| Compound | Space group | System | Functional | Debye characteristic temperature from elastic data [K] |
|---|---|---|---|---|
| RuTi | Pm-3m | on the lattice of RuAl | PBEsol | 542.4 |